DFT results

## Te₂O₅ in P2₁, monoclinic
r²SCAN results
elastic constant (C11): 191 GPa
elastic constant (C12): 68.1 GPa
elastic constant (C13): 4.5 GPa
elastic constant (C22): 135 GPa
elastic constant (C23): 5.8 GPa
elastic constant (C33): 79.4 GPa

## CoZn₅ in Cmmm, orthorhombic
r²SCAN results
elastic constant (C11): 141 GPa
elastic constant (C12): 106 GPa
elastic constant (C13): 110 GPa
elastic constant (C22): 144 GPa
elastic constant (C23): 73.2 GPa
elastic constant (C33): 151 GPa

## KVP₂S₇ in C2, monoclinic
r2SCAN and HSE06 results
elastic constant (C46): 0.3 GPa

## KFeS₂ in C2/c, monoclinic
r²SCAN results
elastic constant (C11): 30.4 GPa
elastic constant (C12): 12.7 GPa
elastic constant (C13): 15.4 GPa
elastic constant (C22): 31.7 GPa
elastic constant (C23): 7.8 GPa
elastic constant (C33): 67.2 GPa

## half-Heusler HfRhBi
r²SCAN results
elastic constant (C11): 216 GPa
elastic constant (C12): 100 GPa
elastic constant (C44): 56.3 GPa

## ordered Ta₀.₅Nb₂.₅Rh in P4̄m2, tetragonal
r²SCAN results
elastic constant (C11): 417 GPa
elastic constant (C12): 121 GPa
elastic constant (C13): 116 GPa
elastic constant (C33): 420 GPa
elastic constant (C44): 73.6 GPa
elastic constant (C66): 74.6 GPa

## LiInP₂O₇ in P2₁, monoclinic
r²SCAN results
elastic constant (C11): 115 GPa
elastic constant (C12): 39.6 GPa
elastic constant (C13): 46.8 GPa
elastic constant (C22): 112 GPa
elastic constant (C23): 50.2 GPa
elastic constant (C33): 116 GPa

## ordered Ba₀.₁₂₅Sr₀.₈₇₅ in Fm3̄m, cubic
r²SCAN results
elastic constant (C11): 14.8 GPa
elastic constant (C12): 9.8 GPa
elastic constant (C44): 12.2 GPa